Calculated properties

## NaI(100)/InSb(110) heterojunction
r2SCAN+rVV10 with HSE06 band edges results
valence band offset ΔEv (positive if lower in InSb): -2.10 eV
conduction band offset ΔEc (positive if lower in InSb): 2.28 eV

## Pm-3m KMgF3(100) on Fm-3m Ba2MgWO6(100)
r2SCAN+rVV10 with HSE06 band edges results
valence band offset ΔEv (positive if lower in Ba2MgWO6): -3.21 eV
conduction band offset ΔEc (positive if lower in Ba2MgWO6): 2.30 eV

## ZnSiAs2(110)/ZnGeAs2(110) heterojunction
r2SCAN+rVV10 with dielectric-dependent hybrid r2SCAN band edges results
remark: not checked against measurements
valence band offset ΔEv (positive if lower in ZnGeAs2): -0.27 eV
conduction band offset ΔEc (positive if lower in ZnGeAs2): 0.53 eV

## Pbam Bi2Al4O9(001) on Pnma Sb2S3(101), fit 2
r2SCAN+rVV10 with HSE06 band edges results
valence band offset ΔEv (positive if lower in Sb2S3): 0.351 eV
conduction band offset ΔEc (positive if lower in Sb2S3): 2.43 eV

## P21/m ZrSe3(001) on Fm-3m MgO(100)
r2SCAN+rVV10 with HSE06 band edges results
valence band offset ΔEv (positive if lower in MgO): 0.681 eV
conduction band offset ΔEc (positive if lower in MgO): -5.07 eV

## ZrS3(001)/Ge(110) heterojunction, fit 2
r2SCAN+rVV10 with HSE06 band edges results
valence band offset ΔEv (positive if lower in Ge): -1.12 eV
conduction band offset ΔEc (positive if lower in Ge): 0.179 eV

## CdAs2O6(10-12)/SiO2(001) [I-42d] heterojunction
r2SCAN+rVV10 with HSE06 band edges results
valence band offset ΔEv (positive if lower in SiO2): 0.45 eV
conduction band offset ΔEc (positive if lower in SiO2): -3.16 eV

## I-4 Cu2ZnGeTe4(001) on P4/nmm LaCuOSe(100)
r2SCAN+rVV10 with HSE06 band edges results
valence band offset ΔEv (positive if lower in LaCuOSe): 0.45 eV
conduction band offset ΔEc (positive if lower in LaCuOSe): -1.78 eV

## Ba3Nb2O8(01-12)/Sr3Ti2O7(001) heterojunction
r2SCAN+rVV10 with HSE06 band edges results
valence band offset ΔEv (positive if lower in Sr3Ti2O7): -1.92 eV
conduction band offset ΔEc (positive if lower in Sr3Ti2O7): 0.818 eV

## P63/mmc BaNiO3(10-10) on P63/mmc MoSe2(0001)
r2SCAN+rVV10 with HSE06 band edges results
valence band offset ΔEv (positive if lower in MoSe2): -0.550 eV
conduction band offset ΔEc (positive if lower in MoSe2): 1.25 eV

## Ag2O3(010)/TaON(100) heterojunction
r2SCAN+rVV10 with HSE06 band edges results
valence band offset ΔEv (positive if lower in TaON): -0.590 eV
conduction band offset ΔEc (positive if lower in TaON): -1.97 eV

## P42/nmc HfO2(001) on Fm-3m SrTe(100)
r2SCAN+rVV10 with HSE06 band edges results
valence band offset ΔEv (positive if lower in SrTe): -3.85 eV
conduction band offset ΔEc (positive if lower in SrTe): 0.26 eV

## ScAlN2(010) [wurtzite (10-10)]/trigonal Pr2O3(0001) heterojunction
r2SCAN+rVV10 with HSE06 band edges results
remark: 4f levels left out
valence band offset ΔEv (positive if lower in Pr2O3): 1.73 eV
conduction band offset ΔEc (positive if lower in Pr2O3): 0.741 eV

## tetragonal PbTiO3(100)/PtF4(100) heterojunction
r2SCAN+rVV10 with HSE06 band edges results
valence band offset ΔEv (positive if lower in PtF4): 1.10 eV
conduction band offset ΔEc (positive if lower in PtF4): 0.66 eV

## K2HgO2(001)/Rb2HgO2(101) heterojunction, fit 2
r2SCAN+rVV10 with HSE06 band edges results
valence band offset ΔEv (positive if lower in Rb2HgO2): 0.109 eV
conduction band offset ΔEc (positive if lower in Rb2HgO2): 0.00326 eV

## KErS2(10-14)/SiO2(100) [P4_12_12] heterojunction
r2SCAN+rVV10 with HSE06 band edges results
remark: 4f levels left out
valence band offset ΔEv (positive if lower in SiO2): 2.55 eV
conduction band offset ΔEc (positive if lower in SiO2): -1.80 eV

## hexagonal ZnS(0001)A [4H polytype]/Mg2Ge(111) heterojunction
r2SCAN+rVV10 with HSE06 band edges results
valence band offset ΔEv (positive if lower in Mg2Ge): -1.87 eV
conduction band offset ΔEc (positive if lower in Mg2Ge): 1.15 eV

## FeSi(100)/Cu2ZnSiTe4(001) heterojunction
r2SCAN+rVV10 with HSE06 band edges results
valence band offset ΔEv (positive if lower in Cu2ZnSiTe4): -0.0859 eV
conduction band offset ΔEc (positive if lower in Cu2ZnSiTe4): 0.491 eV

## F-43m CdS(100) on I-42d MgGeP2(001)
hybrid DFT (HSE06) results
remark: not checked against measurements
valence band offset ΔEv (positive if lower in MgGeP2): -0.54 eV
conduction band offset ΔEc (positive if lower in MgGeP2): -0.51 eV

## Ca2ZnN2(001)/Ge(100) heterojunction
r2SCAN+rVV10 with HSE06 band edges results
valence band offset ΔEv (positive if lower in Ge): -0.546 eV
conduction band offset ΔEc (positive if lower in Ge): 0.382 eV

## F-43m AlSb(100) on P42/ncm AuI(001)
r2SCAN+rVV10 with HSE06 band edges results
valence band offset ΔEv (positive if lower in AuI): 0.645 eV
conduction band offset ΔEc (positive if lower in AuI): 0.0971 eV

## Cu2MgSiS4(010)/AgGaTe2(103) heterojunction
r2SCAN+rVV10 with HSE06 band edges results
valence band offset ΔEv (positive if lower in AgGaTe2): -0.72 eV
conduction band offset ΔEc (positive if lower in AgGaTe2): 1.33 eV

## I-42d ZnSnAs2(110) on F-43m GaSb(110)
r2SCAN+rVV10 with dielectric-dependent hybrid r2SCAN band edges results
remark: not checked against measurements
valence band offset ΔEv (positive if lower in GaSb): -0.48 eV
conduction band offset ΔEc (positive if lower in GaSb): -0.42 eV

## BeO(0001)A/WS2(0001) heterojunction
r2SCAN+rVV10 with HSE06 band edges results
valence band offset ΔEv (positive if lower in WS2): -2.11 eV
conduction band offset ΔEc (positive if lower in WS2): 5.98 eV

## ZnGeAs2(100)/ZnSe(100) heterojunction, fit 2
r2SCAN+rVV10 results
remark: not checked against measurements
valence band offset ΔEv (positive if lower in ZnSe): 1.18 eV
conduction band offset ΔEc (positive if lower in ZnSe): 0.00 eV

## Fm-3m LiF(100) on P4/nmm AcOCl(001)
r2SCAN+rVV10 with HSE06 band edges results
valence band offset ΔEv (positive if lower in AcOCl): -2.34 eV
conduction band offset ΔEc (positive if lower in AcOCl): 3.81 eV

## I-42d SiO2(100) on I4/mmm Ba4As2O(001)
r2SCAN+rVV10 with HSE06 band edges results
valence band offset ΔEv (positive if lower in Ba4As2O): -4.80 eV
conduction band offset ΔEc (positive if lower in Ba4As2O): 1.89 eV

## Pnma GdScO3(001) on P4mm BaTiO3(110)
r2SCAN+rVV10 with HSE06 band edges results
remark: 4f levels left out
valence band offset ΔEv (positive if lower in BaTiO3): 0.404 eV
conduction band offset ΔEc (positive if lower in BaTiO3): 3.40 eV

## SrBi2Ta2O9(100)/LiF(100) heterojunction
r2SCAN+rVV10 with HSE06 band edges results
valence band offset ΔEv (positive if lower in LiF): 1.88 eV
conduction band offset ΔEc (positive if lower in LiF): -6.23 eV

## I4/mcm BaTe2(101) on I-42m Cu2HgGeS4(001)
r2SCAN+rVV10 with HSE06 band edges results
valence band offset ΔEv (positive if lower in Cu2HgGeS4): 0.567 eV
conduction band offset ΔEc (positive if lower in Cu2HgGeS4): 0.563 eV

## ZnGeP2(110)/CuAlS2(110) heterojunction
r2SCAN+rVV10 results
remark: not checked against measurements
valence band offset ΔEv (positive if lower in CuAlS2): 0.27 eV
conduction band offset ΔEc (positive if lower in CuAlS2): -0.58 eV

## F-43m InAs(100) on F-43m InP(100), fit 2
r2SCAN+rVV10 with HSE06 band edges results
valence band offset ΔEv (positive if lower in InP): 0.40 eV